r²SCAN+rVV10 gives Y4SbAs2Se [P2/m] an elastic constant (C46) of 20.9 GPa.
r2SCAN meta-GGA gives Na2MgSiO4 [Pc] an elastic constant (C44) of 51.1 GPa, an elastic constant (C55) of 53.0 GPa, an elastic constant (C66) of 28.5 GPa, an elastic constant (C15) of -0.1 GPa, an elastic constant (C25) of -1.9 GPa and an elastic constant (C35) of 0.9 GPa.
r2SCAN meta-GGA gives La2RhCu [Amm2] an elastic constant (C11) of 85.6 GPa, an elastic constant (C12) of 54.9 GPa, an elastic constant (C13) of 66.0 GPa, an elastic constant (C22) of 89.2 GPa, an elastic constant (C23) of 54.9 GPa and an elastic constant (C33) of 80.0 GPa.
r²SCAN+rVV10 gives MgHg3Se4 [P-43m] an elastic constant (C11) of 61.9 GPa, an elastic constant (C12) of 47.5 GPa and an elastic constant (C44) of 20.2 GPa.
r2SCAN meta-GGA predicts that beta-Na2S2 has an elastic constant (C11) of 57.4 GPa, an elastic constant (C12) of 25.1 GPa, an elastic constant (C13) of 9.9 GPa, an elastic constant (C33) of 51.2 GPa and an elastic constant (C44) of 14.5 GPa.
r²SCAN+rVV10 predicts that KTh2Se6 [Immm] has an elastic constant (C11) of 105 GPa, an elastic constant (C12) of 25.1 GPa, an elastic constant (C13) of 25.6 GPa, an elastic constant (C22) of 134 GPa, an elastic constant (C23) of 22.5 GPa and an elastic constant (C33) of 48.7 GPa.
r2SCAN meta-GGA predicts that Ba2AlSn3 [Cm] has an elastic constant (C11) of 75.6 GPa, an elastic constant (C12) of 9.2 GPa, an elastic constant (C13) of 19.9 GPa, an elastic constant (C22) of 85.2 GPa, an elastic constant (C23) of 33.7 GPa and an elastic constant (C33) of 61.3 GPa.
r2SCAN meta-GGA predicts that Pt5ZnGa2 [Cmmm] has an elastic constant (C11) of 283 GPa, an elastic constant (C12) of 183 GPa, an elastic constant (C13) of 181 GPa, an elastic constant (C22) of 306 GPa, an elastic constant (C23) of 170 GPa and an elastic constant (C33) of 305 GPa.
r²SCAN+U gives Mn(SO4)F [P-1] an elastic constant (C24) of -1.3 GPa, an elastic constant (C25) of -13.2 GPa, an elastic constant (C26) of 2.3 GPa, an elastic constant (C34) of 16.6 GPa, an elastic constant (C35) of 5.4 GPa and an elastic constant (C36) of 5.1 GPa.
r2SCAN meta-GGA predicts that BaZnB2O5 [C2] has an elastic constant (C11) of 130 GPa, an elastic constant (C12) of 39.7 GPa, an elastic constant (C13) of 53.6 GPa, an elastic constant (C22) of 160 GPa, an elastic constant (C23) of 33.8 GPa and an elastic constant (C33) of 59.5 GPa.
r2SCAN meta-GGA predicts that Sr2Ag4In5 [Immm] has an elastic constant (C11) of 90.1 GPa, an elastic constant (C12) of 31.1 GPa, an elastic constant (C13) of 28.1 GPa, an elastic constant (C22) of 70.1 GPa, an elastic constant (C23) of 32.1 GPa and an elastic constant (C33) of 123 GPa.
r2SCAN meta-GGA predicts that Ti2TaRh [P4/mmm] has an elastic constant (C11) of 259 GPa, an elastic constant (C12) of 163 GPa, an elastic constant (C13) of 136 GPa, an elastic constant (C33) of 234 GPa, an elastic constant (C44) of 97.1 GPa and an elastic constant (C66) of 73.0 GPa.
r²SCAN+rVV10 predicts that S2Br2 [Aea2] has an elastic constant (C44) of 5.6 GPa, an elastic constant (C55) of 10.1 GPa and an elastic constant (C66) of 8.8 GPa.
r²SCAN+rVV10 gives Rb3NbTe3Se [R3m] (remark: elastically unstable) an elastic constant (C11) of 19.3 GPa, an elastic constant (C12) of 11.9 GPa, an elastic constant (C13) of 9.8 GPa, an elastic constant (C33) of 27.7 GPa, an elastic constant (C44) of 6.1 GPa and an elastic constant (C14) of -7.0 GPa.
r2SCAN meta-GGA predicts that YNi3Zn9 [C2/m] has an elastic constant (C44) of 87.2 GPa, an elastic constant (C55) of 42.9 GPa, an elastic constant (C66) of 52.3 GPa, an elastic constant (C15) of -2.2 GPa, an elastic constant (C25) of -3.1 GPa and an elastic constant (C35) of 2.1 GPa.
r2SCAN meta-GGA gives Y2NiIr3Ga4 [P-4m2] an elastic constant (C11) of 178 GPa, an elastic constant (C12) of 117 GPa, an elastic constant (C13) of 138 GPa, an elastic constant (C33) of 202 GPa, an elastic constant (C44) of 39.2 GPa and an elastic constant (C66) of 46.5 GPa.
r²SCAN+rVV10 gives Gd6FeBi2 [P-62m] an elastic constant (C11) of 101 GPa, an elastic constant (C12) of 42.5 GPa, an elastic constant (C13) of 39.1 GPa, an elastic constant (C33) of 82.6 GPa and an elastic constant (C44) of 35.4 GPa.
r2SCAN meta-GGA gives Ca2RhCu3Ge4 [P-4m2] an elastic constant (C11) of 124 GPa, an elastic constant (C12) of 64.6 GPa, an elastic constant (C13) of 81.0 GPa, an elastic constant (C33) of 146 GPa, an elastic constant (C44) of 34.3 GPa and an elastic constant (C66) of 31.1 GPa.
r2SCAN meta-GGA gives LaCu3Pd4O12 [Im-3] an elastic constant (C11) of 294 GPa, an elastic constant (C12) of 166 GPa and an elastic constant (C44) of 58.3 GPa.
r2SCAN meta-GGA gives SrYAgSeS2 [Cmcm] (remark: elastically unstable) an elastic constant (C11) of 121 GPa, an elastic constant (C12) of 35.5 GPa, an elastic constant (C13) of 24.5 GPa, an elastic constant (C22) of 77.9 GPa, an elastic constant (C23) of 22.0 GPa and an elastic constant (C33) of 84.1 GPa.
r2SCAN meta-GGA predicts that Y3ScS6 [P21/m] has an elastic constant (C11) of 146 GPa, an elastic constant (C12) of 40.9 GPa, an elastic constant (C13) of 60.9 GPa, an elastic constant (C22) of 141 GPa, an elastic constant (C23) of 47.3 GPa and an elastic constant (C33) of 140 GPa.
r2SCAN meta-GGA gives Ca2Ag3Zn [Cm] an elastic constant (C11) of 74.9 GPa, an elastic constant (C12) of 45.1 GPa, an elastic constant (C13) of 39.7 GPa, an elastic constant (C22) of 88.9 GPa, an elastic constant (C23) of 46.4 GPa and an elastic constant (C33) of 74.4 GPa.
r2SCAN meta-GGA gives BaAl4O7 [Pmn21] an elastic constant (C44) of 37.9 GPa, an elastic constant (C55) of 42.9 GPa and an elastic constant (C66) of 30.6 GPa.
r2SCAN meta-GGA predicts that ScMg2Pt9 [P4/mmm] has an elastic constant (C11) of 296 GPa, an elastic constant (C12) of 168 GPa, an elastic constant (C13) of 167 GPa, an elastic constant (C33) of 292 GPa, an elastic constant (C44) of 115 GPa and an elastic constant (C66) of 115 GPa.
r2SCAN meta-GGA gives Y2RuGa3 [P63/mmc] an elastic constant (C11) of 165 GPa, an elastic constant (C12) of 70.7 GPa, an elastic constant (C13) of 68.6 GPa, an elastic constant (C33) of 228 GPa and an elastic constant (C44) of 79.9 GPa.
r²SCAN+U predicts that Ti3VSb2(PO4)6 [R3] has an elastic constant (C11) of 148 GPa, an elastic constant (C12) of 51.4 GPa, an elastic constant (C13) of 44.5 GPa, an elastic constant (C33) of 90.1 GPa, an elastic constant (C44) of 45.1 GPa and an elastic constant (C14) of -2.1 GPa.
r2SCAN meta-GGA predicts that FeGa2S4 [I-42m] has an elastic constant (C11) of 75.1 GPa, an elastic constant (C12) of 48.7 GPa, an elastic constant (C13) of 32.1 GPa, an elastic constant (C33) of 74.1 GPa, an elastic constant (C44) of 36.9 GPa and an elastic constant (C66) of 54.1 GPa.
r2SCAN meta-GGA gives Hf2N2Te [P-3m1] an elastic constant (C11) of 258 GPa, an elastic constant (C12) of 125 GPa, an elastic constant (C13) of 84.3 GPa, an elastic constant (C33) of 250 GPa, an elastic constant (C44) of 84.3 GPa and an elastic constant (C14) of 1.6 GPa.
r²SCAN+rVV10 predicts that HfP2Se6 [R3] has an elastic constant (C11) of 58.6 GPa, an elastic constant (C12) of 17.8 GPa, an elastic constant (C13) of 2.1 GPa, an elastic constant (C33) of 26.6 GPa, an elastic constant (C44) of 7.9 GPa and an elastic constant (C14) of -0.4 GPa.
r2SCAN meta-GGA gives AgSnSbS4 [Imma] an elastic constant (C44) of 20.0 GPa, an elastic constant (C55) of 25.8 GPa and an elastic constant (C66) of 9.4 GPa.
r²SCAN+U gives Li5V(PO4)2F2 [P21/c] an elastic constant (C11) of 128 GPa, an elastic constant (C12) of 61.4 GPa, an elastic constant (C13) of 65.6 GPa, an elastic constant (C22) of 162 GPa, an elastic constant (C23) of 39.1 GPa and an elastic constant (C33) of 135 GPa.
r²SCAN+rVV10 predicts that PdGeS3 [Cmc21] has an elastic constant (C11) of 140 GPa, an elastic constant (C12) of 10.8 GPa, an elastic constant (C13) of 19.2 GPa, an elastic constant (C22) of 24.9 GPa, an elastic constant (C23) of 16.3 GPa and an elastic constant (C33) of 73.8 GPa.